Computed values

| Compound | Space group | Case | Functional | Result |
|---|---|---|---|---|
| Zr2IrGa2 | P4/mnc | - | r²SCAN | energy above hull 17 meV/atom; cohesive energy 5.67 eV/atom; states at Fermi level 0.16 per eV per atom; unenhanced Sommerfeld coefficient 1.90 mJ/(mol K²); density 9.73 g/cm³; formation energy with spin-orbit coupling -0.832 eV/atom |
| Al2 Co4 Ta1 W1 | P4/mmm | - | PBEsol+DMFT | electronic heat capacity coefficient γ 46.896 mJ/(mol K²) |
| Al3 Hf2 Ti2 | Cmmm | - | PBEsol+DMFT | electronic heat capacity coefficient γ 9.688 mJ/(mol K²) |
| Sr4As2O | I4/mmm | element: O | r2SCAN, harmonic, at constant volume | harmonic heat capacity at 298 K by r2SCAN 165.9 J/(mol K) |